Calculated properties

Compound & Symmetry & Functional & Permittivity at 633 nm (ε1) & Permittivity at 633 nm (ε2) \\
\hline
Ti-Ru-Zn compound Ti2RuZn & #123 & r²SCAN & 11 & 27 \\
Ni-Ir compound Ni3Ir & #12 & r²SCAN & -15 & 28 \\